First-principles data

Task: estimate the DFT (r2SCAN) result for Sc4GeN3 [P63/mmc].
Answer: unit cell volume 213.1 Å³ and number of atoms in the cell 16

Task: estimate the vdW-DF result for WMoTe4 [Cmm2, #35].
Answer: unit cell volume 352.4 Å³, number of formula units Z 2 and volume per atom 29.36 Å³

Task: estimate the r2SCAN+rVV10 result for Au4MoTe4 [P21, #4].
Answer: unit-cell volume (54 atoms) 1483 Å³ and volume per atom 27.47 Å³

Task: estimate the r2SCAN+rVV10 result for Fr2SnI6 [Fm-3m, #225].
Answer: volume of the conventional unit cell (Z = 4) 1596 Å³

Task: estimate the DFT (r2SCAN) result for Zr2TiAl [P4/mmm, #123].
Answer: unit-cell volume (4 atoms) 78.72 Å³ and volume per atom 19.68 Å³

Q: What does r2SCAN+rVV10 give for C10H24Mn2O14 [P-1]?
A: The unit-cell volume is 429.0 Å³ and the number of formula units Z is 1.

Task: estimate the PET-MAD-S 1.6 (machine-learned potential) result for AgSbTe2 [Cmmm, #65].
Answer: conventional cell volume (8 atoms) 223.6 Å³ and volume per atom 27.95 Å³

Q: What does PET-OMat-S (machine-learned potential) give for Ba2Ru2AsP [Imma, #74]?
A: The conventional cell volume is 692.1 Å³ and the number of formula units Z is 4.